| crystal | symmetry | functional | result |
|---|---|---|---|
| Cd₃SeTe₂ | C2/m | DFT (PBEsol) | volume of the conventional unit cell (Z = 4) 611.7 Å³; volume per atom 25.49 Å³ |
| ordered Rb₀.₇₅K₁.₂₅PdSSe | P1 | DFT (r2SCAN) | conventional cell volume (20 atoms) 532.5 Å³; volume per atom 26.63 Å³ |
| BiIn₂S₄ | P4/nnc | r²SCAN+rVV10 | unit cell volume (28 atoms) 755.4 Å³ |
| ilmenite sodium bismuthate | - | DFT (r2SCAN) | unit cell volume (hexagonal axes) 429.6 Å³; number of atoms in the cell 30 |
| Ba2AuP | Pmc21 | r²SCAN+rVV10 | cell volume (8 atoms) 250.0 Å³ |
| ErCu2In | Fm-3m | DFT (r2SCAN) | cell volume V 278.9 Å³; number of formula units Z 4 |
| L21 AlPd₂Zr | - | EAM (force field) | unit cell volume 286.4 Å³; number of atoms in the cell 16; volume per atom 17.90 Å³ |
| K₂NbO₆Sb | P4/mmm | SevenNet-0 (machine-learned potential) | conventional cell volume (10 atoms) 132.7 Å³; volume per atom 13.27 Å³ |